DFT results

At the G₀W₀@r2SCAN (with r2SCAN's spin-orbit coupling added) level, Ga2O7Si2 (space group C2/c) shows a calculated min. direct gap (G0W0, incl. SOC) of 7.25 eV and a smallest vertical gap minus band gap by single-shot GW including spin-orbit effects of 0.00 eV. At the G₀W₀@r2SCAN (with r2SCAN's spin-orbit coupling added) level, AlGeH4NO4 (space group Cc) shows a calculated min. direct gap (G0W0, incl. SOC) of 7.28 eV and a smallest vertical gap minus band gap by single-shot GW including spin-orbit effects of 0.00 eV. According to G₀W₀@r2SCAN (with r2SCAN's spin-orbit coupling added), calcium tin oxide (Ca3Sn2O7) (space group Cmcm) has a calculated min. direct gap (G0W0, incl. SOC) of 4.88 eV and a smallest vertical gap minus band gap by single-shot GW including spin-orbit effects of 0.00 eV. At the G₀W₀@r2SCAN (with r2SCAN's spin-orbit coupling added) level, CdSiTe3 (space group C2/m) shows a calculated min. direct gap (G0W0, incl. SOC) of 0.96 eV and a smallest vertical gap minus band gap by single-shot GW including spin-orbit effects of 0.00 eV. According to G₀W₀@r2SCAN (with r2SCAN's spin-orbit coupling added), sodium copper phosphide (Na2CuP) (space group Cmcm) has a calculated min. direct gap (G0W0, incl. SOC) of 1.40 eV and a smallest vertical gap minus band gap by single-shot GW including spin-orbit effects of 0.33 eV. At the G₀W₀@r2SCAN (with r2SCAN's spin-orbit coupling added) level, LiBaSb (space group P63/mmc) shows a calculated min. direct gap (G0W0, incl. SOC) of 1.65 eV and a smallest vertical gap minus band gap by single-shot GW including spin-orbit effects of 0.20 eV. According to G₀W₀@r2SCAN (with r2SCAN's spin-orbit coupling added), double perovskite Ca2INaO6 has a calculated min. direct gap (G0W0, incl. SOC) of 5.92 eV and a smallest vertical gap minus band gap by single-shot GW including spin-orbit effects of 0.13 eV. According to G₀W₀@r2SCAN (with r2SCAN's spin-orbit coupling added), rooseveltite (bismuth arsenate) has a calculated min. direct gap (G0W0, incl. SOC) of 5.07 eV and a smallest vertical gap minus band gap by single-shot GW including spin-orbit effects of 0.14 eV. According to G₀W₀@r2SCAN (with r2SCAN's spin-orbit coupling added), bismuth magnesium oxide (Bi2MgO4) (space group C2/m) has a calculated min. direct gap (G0W0, incl. SOC) of 4.01 eV and a smallest vertical gap minus band gap by single-shot GW including spin-orbit effects of 0.50 eV.